Calculated properties

Crystal	Space group	Case	Functional	Remark	Result
MgP2	P43212	S on P's site, site 8b at 0.02 0.02 0.63	r²SCAN with HSE06 band edges	-	emission width at 300 K (hole capture at charge 0) 0.51 eV
alpha-quartz germanium dioxide	#152	S atom occupying an O lattice site	r²SCAN with HSE06 band edges	further charges may be stable	emission width at 300 K (electron capture at charge +1) 0.61 eV
CaGeO3	P-1	Sb on Ge's site, site 2i at 0.15 0.91 0.22	r²SCAN with HSE06 band edges	further charges may be stable	emission width at 300 K (hole capture at charge -1) 0.70 eV
CaMg3SiN4	#88	C atom occupying a N lattice site, 16f lattice site located at 0.05, 0.43, 0.7	r²SCAN with HSE06 band edges	-	emission width at 300 K (electron capture at charge 0) 0.57 eV
HgBeSe2	Pna21	Ni on Hg's site	r²SCAN with HSE06 band edges	further charges may be stable	emission width at 300 K (hole capture at charge -1) 0.27 eV
Cs3LiTi7O16	#1	Ti antisite on the Li site	r²SCAN with HSE06 band edges	further charges may be stable	emission width at 300 K (hole capture at charge +2) 0.68 eV
BaAgScSe3	#11	Mn atom occupying a Sc lattice site	r²SCAN+rVV10 with HSE06 band edges	-	emission width at 300 K (electron capture at charge 0) 0.30 eV
Sr2ZnMoO6	I4/m	Mn on Zn's site	r²SCAN with HSE06 band edges	-	emission width at 300 K (electron capture at charge +3) 0.46 eV
Cd8Te7Se	#216	Se antisite on the Cd site, on the 16e position, fractional coordinates 0.13, 0.13, 0.13	r²SCAN+rVV10 with HSE06 band edges	further charges may be stable	emission width at 300 K (electron capture at charge +1) 0.37 eV
Mg2InPN4	Pmn21	C on N's site, site 2a at 0 0.39 0.08	r²SCAN with HSE06 band edges	-	emission width at 300 K (hole capture at charge -1) 0.52 eV
monoclinic HfO2	P21/c	interstitial Mn	r²SCAN with HSE06 band edges	further charges may be stable	emission width at 300 K (electron capture at charge +3) 0.66 eV
cubic perovskite cesium calcium fluoride	-	vacant Cs site	r²SCAN with HSE06 band edges	further charges may be stable	emission width at 300 K (electron capture at charge 0) 1.01 eV
CaAl2SiO6	#9	N atom occupying an O lattice site, on the 4a site, fractional coordinates 0.4, 0.09, 0.63	r²SCAN with HSE06 band edges	further charges may be stable	emission width at 300 K (electron capture at charge 0) 0.84 eV
wurtzite silicon carbide	-	vacant C site	r²SCAN with HSE06 band edges	-	emission width at 300 K (hole capture at charge +1) 0.45 eV
N-niobium pentoxide	-	vacant O site, Wyck. 4i, x/a = 0.3, y/b = 0, z/c = 0.78	r²SCAN with HSE06 band edges	further charges may be stable; By its imaginary polar vibration the perfect crystal would distort at 0 K, and these numbers are for the undistorted form	emission width at 300 K (hole capture at charge +1) 0.68 eV
hexagonal delafossite copper scandium oxide	-	Sc antisite on the Cu site	r²SCAN with HSE06 band edges	further charges may be stable	emission width at 300 K (hole capture at charge +1) 0.45 eV
lithium orthoantimonate	#13	vacant Li site, 2f position, fractional coordinates 0.5, 0.89, 0.25	r²SCAN with HSE06 band edges	further charges may be stable	emission width at 300 K (electron capture at charge 0) 0.76 eV
potassium hexaiodotellurate	#14	Ba atom occupying a K lattice site	r²SCAN+rVV10 with HSE06 band edges	further charges may be stable	emission width at 300 K (hole capture at charge 0) 0.44 eV
BaDy2PdO5	#127	vacant Ba site	r²SCAN with HSE06 band edges	further charges may be stable	emission width at 300 K (electron capture at charge -1) 0.54 eV
scandium tellurate	#136	vacant Sc site	r²SCAN with HSE06 band edges	further charges may be stable	emission width at 300 K (electron capture at charge -2) 0.71 eV
ErMoO4F	#14	H at an interstitial site	r²SCAN with HSE06 band edges	-	emission width at 300 K (hole capture at charge 0) 0.79 eV
BaZrO3	R-3c	Ba vacancy	r²SCAN with HSE06 band edges	-	emission width at 300 K (electron capture at charge -1) 0.61 eV
MgHfMoO6	#102	vacant O site, Wyck. 4c, x/a = 0.21, y/b = 0.21, z/c = 0.17	r²SCAN with HSE06 band edges	further charges may be stable	emission width at 300 K (hole capture at charge +1) 0.65 eV
beta-Ga2O3	C2/m	Cr on Ga's site, site 4i at 0.34 0 0.19	HSE06	-	emission width at 300 K (electron capture at charge +1) 0.71 eV